Task: estimate the PBEsol result for AlZnAuTi (space group Pmmm).
Answer: unit cell volume 61.37 Å³ and number of atoms in the cell 4

Q: What does AM05 give for Sr2YLaIr (space group P4/mmm)?
A: The unit cell volume (5 atoms) is 188.2 Å³.

Task: estimate the LAK result for Pt (space group Fm-3m).
Answer: unit cell volume (4 atoms) 64.28 Å³

Q: What does SevenNet-l3i5 (machine-learned potential) give for Au4Ti (space group I4/m)?
A: The unit cell volume (Z = 2) is 175.1 Å³.

Task: estimate the r2SCAN result for ScAuBa2O6 (space group Fm-3m).
Answer: unit cell volume 549.2 Å³ and number of atoms in the cell 40

Q: What does MACE-MPA-0 (machine-learned potential) give for IrBa2N6 (space group Fm-3m)?
A: The unit cell volume is 671.8 Å³ and the number of atoms in the cell is 36.

Q: What does rVV10 give for ZrSn2SSe5 (space group P3m1)?
A: The unit cell volume is 236.8 Å³ and the number of atoms in the cell is 9.

Q: What does PET-OMAD-S (machine-learned potential) give for Nb2Ta2V (space group C2/m)?
A: The unit cell volume is 167.5 Å³ and the number of atoms in the cell is 10.

Task: estimate the r2SCAN result for Pt3Ge (space group Imma).
Answer: unit cell volume (Z = 4) 245.6 Å³

Q: What does LDA give for B4Te3SeS4 (space group P1)?
A: The unit cell volume is 275.8 Å³ and the number of formula units Z is 1.

Q: What does r2SCAN give for Be3Ni6MnSi2 (space group P4/mmm)?
A: The unit cell volume is 120.2 Å³ and the number of atoms in the cell is 12.

Q: What does PBE give for Mo2AlAgO8 (space group P2)?
A: The unit cell volume (Z = 1) is 137.7 Å³ and the volume per atom is 11.47 Å³.

Q: What does r2SCAN give for germanium (Ge) (space group I4/mmm)?
A: The unit cell volume (8 atoms) is 193.4 Å³.

Task: estimate the PBE+U result for V2NiO3F3 (space group Pc).
Answer: unit cell volume 204.3 Å³ and number of atoms in the cell 18

Task: estimate the PET-OMat-S (machine-learned potential) result for InPt4Y (space group F-43m).
Answer: unit cell volume (Z = 4) 446.2 Å³

Q: What does r2SCAN give for Nb4HfBa3O15 (space group P4bm)?
A: The unit cell volume (46 atoms) is 650.4 Å³.

Q: What does r²SCAN+rVV10 give for selenious anhydride (SeO2) (space group Pbcm)?
A: The unit cell volume (Z = 4) is 167.4 Å³.

Task: estimate the PBEsol result for Si7C6Ge (space group Cm).
Answer: unit cell volume 331.9 Å³ and number of formula units Z 2

Q: What does r2SCAN give for HgPbSnO2Cl2 (space group Cm)?
A: The unit cell volume is 307.4 Å³ and the number of formula units Z is 2.

Q: What does HSE06 give for Cd4Hg2STe5 (space group P3m1)?
A: The unit cell volume is 404.4 Å³ and the number of atoms in the cell is 12.

Task: estimate the PET-OMAD-S (machine-learned potential) result for tetragonal platinous sulfide.
Answer: unit cell volume (Z = 2) 73.18 Å³

Task: estimate the r2SCAN result for GaB2P3 (space group P3m1).
Answer: unit cell volume (12 atoms) 171.1 Å³

Task: estimate the r²SCAN+rVV10 result for PtRbCs5Te2 (space group Amm2).
Answer: unit cell volume (18 atoms) 815.2 Å³

Task: estimate the r2SCAN result for Ca10P6O24S (space group P-3).
Answer: unit cell volume (41 atoms) 527.7 Å³ and volume per atom 12.87 Å³

Q: What does PET-OMat-S (machine-learned potential) give for GaNi6Ta (space group P4/mmm)?
A: The unit cell volume is 94.68 Å³, the number of formula units Z is 1 and the volume per atom is 11.84 Å³.

Q: What does TM give for TaSn3C (space group Pm-3m)?
A: The unit cell volume is 95.87 Å³, the number of atoms in the cell is 5 and the volume per atom is 19.17 Å³.

Task: estimate the r2SCAN result for AgTlSb2Te4 (space group C2/m).
Answer: unit cell volume 498.9 Å³ and number of formula units Z 2

Task: estimate the r2SCAN result for InCu2Ac2 (space group P4/mbm).
Answer: unit cell volume 268.6 Å³ and number of atoms in the cell 10

Task: estimate the r2SCAN result for BaLa2ZnO5 (space group I4/mcm).
Answer: unit cell volume 552.6 Å³ and number of atoms in the cell 36

Task: estimate the PET-MAD-S 1.6 (machine-learned potential) result for GeTiO3 (space group P4mm).
Answer: unit cell volume 63.85 Å³ and number of formula units Z 1

Q: What does HSE06 give for Ta2CrIr (space group P4/mmm)?
A: The unit cell volume is 60.92 Å³ and the number of atoms in the cell is 4.

Q: What does PET-OMat-S (machine-learned potential) give for Bi (space group Im-3m)?
A: The unit cell volume (2 atoms) is 65.09 Å³.